Within r2SCAN+rVV10, C12H8Cl2O9Pb2S2 (P-1) is found to have a calculated band gap of 3.3 eV.